Calculated properties

Within LDA, ScAs3Se6 (R3m) is found to have a volume of the conventional unit cell (hexagonal axes, Z = 3) of 673.2 Å³.
AgNi₃In₂ (#187) was studied in MACE-MPA-0 (machine-learned potential), where its volume of the conventional unit cell equals 103.4 Å³, its number of atoms in the cell equals 6 and its volume per atom equals 17.23 Å³.
Within r2SCANh, green phase BaHo₂CuO₅ is found to have a volume of the conventional unit cell (Z = 4) of 481.7 Å³.
Within PBEsol, W₂GeSi₃ (#99) is found to have a volume of the conventional unit cell of 82.45 Å³ and a number of formula units Z of 1.
Within SevenNet-l3i5 (machine-learned potential), CaPbZr₂O₆ (#99) is found to have a volume of the conventional unit cell of 149.9 Å³ and a number of formula units Z of 1.
Ru₃Ni (#123) was studied in r2SCAN, where its volume of the conventional unit cell (Z = 1) equals 51.39 Å³.
Within r2SCAN+rVV10, BaGa₂As₂ (#10) is found to have a volume of the conventional unit cell of 512.4 Å³, a number of atoms in the cell of 20 and a volume per atom of 25.62 Å³.
Within PBEsol, BaMoN2 (P4/nmm) is found to have a volume of the conventional unit cell of 127.6 Å³ and a number of formula units Z of 2.
Within vdW-DF2, niobium gallium carbide (Nb₂GaC) (#166) is found to have a volume of the conventional unit cell (hexagonal axes, Z = 3) of 188.3 Å³.
Within r2SCAN, Sr2MgReO6 (Fm-3m) is found to have a volume of the conventional unit cell (Z = 4) of 490.0 Å³.
Hf4Ga2CN (P-3m1) was studied in PBEsol, where its volume of the conventional unit cell (Z = 1) equals 124.1 Å³.
Ge₄TeS₃ (#2) was studied in r2SCAN+D4, where its volume of the conventional unit cell (16 atoms) equals 376.0 Å³.